DFT results

r²SCAN run on Sc2HfGeSe6 (C2/m, monoclinic) finished: magnetic moment per formula unit = 0.00 μB